compound  space group  system  functional  remark  result  observed
Ti3RhNi2  P4/mmm  -  SevenNet-l3i5 (machine-learned potential)  without LO-TO splitting  highest Γ-point phonon frequency 274 cm^-1  -
tetragonal Ru5TaY2B2  #127  -  r²SCAN  -  volume 14 A^3/atom  -
monoclinic GaNa3B4O9  #11  -  r²SCAN  -  valence-band separation Ev1 − Ev2 0.06 eV  -
BaB2O4  Pbcn  -  r²SCAN  -  B NQCC (absolute value) 2.47 MHz; max. NQR freq. (B) 1.29 MHz  -
monoclinic AgZn3C4O12  #5  -  r²SCAN  -  electric field gradient (EFG) Vzz at silver nuclei -11.3 ×10²¹ V/m²; η of the EFG at Ag 0.42  -
trigonal Ir6Mo2ScLi3  #164  -  r²SCAN+rVV10  -  net spin moment 0.0 μB per atom  -
Ba4Ta2WO12  R3m  -  r²SCAN  -  average electron effective mass 1.60 m0  -
Cu2HgSiTe2S2  C2  Hg vacancy, in the growth that favours it most  r²SCAN with HSE06 band edges  further charges may be stable  ΔHf (EF = E_VBM + Eg/2) 0.58 eV  -
TiN(100)/BaMg2Bi2(0001)  -  -  r²SCAN+rVV10  -  closest atomic contact across the interface 2.18 Å; interface dipole -0.473 eV  -
tetragonal InPt7P2  #139  -  r²SCAN  -  Pt–P nearest-neighbor distance 2.39 Å; Pt–In nearest-neighbor distance 2.80 Å  -
Sr2CaS3  Immm  at 300 K  r²SCAN+rVV10  -  median mean free path (MFP) of heat-conducting phonons 47 nm; median velocity of the phonons responsible for heat conduction 2.8 km s⁻¹; median lifetime of heat-carrying phonons 16 ps  -
tetragonal ThCe4O10  #87  -  r²SCAN  -  modulus of rigidity 79.7 GPa; modulus of elasticity 210 GPa; Poisson's coefficient ν 0.32; mass density 7.72 g/cc; inverse volume compressibility 192 GPa; universal anisotropy index A^U 0.81  -
orthorhombic Zn8Pd3Sr3  #71  -  r²SCAN  -  mean Bader charge on strontium atoms 1.35 e; mean Bader charge on palladium atoms -0.82 e; mean Bader charge on zinc atoms -0.20 e  -
trigonal SnCd2Rb3F9  #164  -  r²SCAN  -  electron effective mass in the ab plane 0.54 m0; me*[001] 0.48 m0  -
tetragonal SnFe6V  #123  -  r²SCAN  -  CIE 1976 lightness 79; CIELAB a* 0.00; b* -2; CIE 1976 a,b chroma 2  -
CaP2O6  C2/m  -  RPA@r²SCAN  doubtful: it includes the strain energy of another functional's geometry  formation energy -2.5 eV per atom  CaP2O6 (amorphous): formation enthalpy = -587 kcal/mol (298 K)